Calculated properties

K2IrO4 (space group C2/m)
functional: SevenNet-0 (machine-learned potential)
unit cell volume: 213.9 Å³
number of formula units Z: 2

Pb2Ge3C5 (space group C2, No. 5)
functional: PBEsol
unit cell volume (Z = 2): 287.8 Å³

MgPd2Zn (space group P4/mmm, No. 123)
functional: r²SCAN
unit cell volume: 59.12 Å³
number of atoms in the cell: 4
volume per atom: 14.78 Å³

Ir5Co (space group P-62m)
functional: PBEsol
remark: not the ground state
unit cell volume (6 atoms): 81.30 Å³

SrMg3Ga (space group P21/m, No. 11)
functional: r²SCAN
unit cell volume: 263.4 Å³
number of atoms in the cell: 10

BaVP2 (space group P4/nmm, No. 129)
functional: PBEsol
unit cell volume (8 atoms): 182.8 Å³

KClF (space group I4/mmm, No. 139)
functional: r²SCAN
unit cell volume: 261.0 Å³
number of atoms in the cell: 12

CaAu2Ge2 (space group I4/mmm)
functional: r²SCAN
unit cell volume: 204.5 Å³
number of formula units Z: 2